1. Ni2O5P (I4_1/amd, no. 141): r²SCAN shortest P–O bond length 1.53 angstrom, shortest Ni–O bond length 1.98 angstrom
2. PbSr2BaCl8 (Pmmm, no. 47): r²SCAN+rVV10 shortest Pb–Cl bond length 3.00 angstrom, shortest Sr–Cl bond length 3.01 angstrom, shortest Ba–Cl bond length 3.10 angstrom
3. Co2TaTe6 (C2/m): r²SCAN+rVV10 shortest Co–Te bond length 2.55 angstrom, shortest Ta–Te bond length 2.76 angstrom
4. PtCu2Sn8 (C2/m): r²SCAN nearest-neighbour Cu–Cu distance 2.52 angstrom, shortest Cu–Sn bond length 2.58 angstrom, shortest Pt–Sn bond length 2.68 angstrom